DFT results

According to GGA-PBE, stannite Cu2HgSnSe4 (I-42m) has a unit cell volume of 410.0 Å³ and a number of formula units Z of 2.
At the r2SCAN+D4 level, orthorhombic InBPAs (Pmm2) shows a unit cell volume of 75.43 Å³ and a number of formula units Z of 1.
According to r²SCAN, trigonal Mo4HfTa (P-3m1) has a unit-cell volume of 100.4 Å³, a number of atoms in the cell of 6 and a volume per atom of 16.74 Å³.
At the revTPSS level, orthorhombic Ga2Fe6B (Pnnm) shows a cell volume V of 199.3 Å³ and a number of atoms in the cell of 18.
At the LDA level, tetragonal Hf4Zr4SiGe3 (I4mm) shows a conventional cell volume of 451.4 Å³, a number of formula units Z of 2 and a volume per atom of 18.81 Å³.
At the r²SCAN level, orthorhombic ZnMgGe2As4 (P2221) shows a volume of the conventional unit cell (16 atoms) of 377.6 Å³.
According to GGA-PBEsol, CuAu-ordered InGaSb2 (P-4m2) has a volume of the unit cell of 126.2 Å³ and a number of formula units Z of 1.
According to r²SCAN, hexagonal Rh3Ni (P63/mmc) has a cell volume of 105.4 Å³, a number of atoms in the cell of 8 and a volume per atom of 13.18 Å³.
At the r²SCAN level, monoclinic Ni4GeB (C2/c) shows a unit cell volume of 246.7 Å³ and a number of formula units Z of 4.
According to r²SCAN, tetragonal Al2Ru3Mn (P4/mmm) (remark: not the ground state) has a unit-cell volume (6 atoms) of 79.67 Å³.
According to r2SCAN+U, rhombohedral Cr2Al3Co3O12 (R3) has a unit cell volume (hexagonal axes) of 530.4 Å³ and a number of atoms in the cell of 60.
At the SevenNet-l3i5 (machine-learned potential) level, orthorhombic HfGe2SiO8 (Pmmm) shows a unit-cell volume of 121.5 Å³, a number of formula units Z of 1 and a volume per atom of 10.13 Å³.